Computed values

Mn$_2$InSb (P$\bar{6}$m2, hexagonal) was studied in rSCAN (remark: another spin order may be lower), where its magnetic moment equals 5.20 μB/formula unit.
Within r2SCAN meta-GGA, Y$_2$MgGe$_2$ (P4/mbm, tetragonal) is found to have a magnetic moment of 0.00 μB/formula unit.